Compound & Space group & Method & Total spin moment [μB/formula unit] \\
\hline
Ti11Ir4Zn9 & Cmmm & r2SCAN & 2.93 \\